Simulation summary

ZrNiZn₂ (Cmcm, orthorhombic) / r2SCAN / volume of the unit cell: 240.5 Å³ / number of formula units Z: 4
Te2O3F2 (P-1) / rev-vdW-DF2 / conventional cell volume (14 atoms): 198.9 Å³
Li₂ZnSnTe₄ (I4̄, tetragonal) / r²SCAN+rVV10 / unit cell volume: 494.9 Å³ / number of formula units Z: 2
Ti3Ta2Os5 (P4/mmm) / PBE / volume of the conventional unit cell: 153.5 Å³ / number of formula units Z: 1 / volume per atom: 15.35 Å³
Sn₆CO (P312, trigonal) / r2SCAN / volume of the conventional unit cell (8 atoms): 174.0 Å³
ordered In₀.₅Ga₀.₅Sb (Pmm2, orthorhombic) / LDA / conventional cell volume: 99.34 Å³ / number of atoms in the cell: 4
AlIn2GaN4 (P-42m) / PET-OMat-S (machine-learned potential) / unit-cell volume: 107.7 Å³ / number of formula units Z: 1
Mn₃PtZn (P2₁2₁2₁, orthorhombic) / r2SCAN / volume of the unit cell (20 atoms): 300.2 Å³